{"formula": "orthorhombic Au2BaGeSe4", "sg": "I222", "xc": "r²SCAN+rVV10", "unit-cell volume [Å³]": 440.2, "number of atoms in the cell": 16}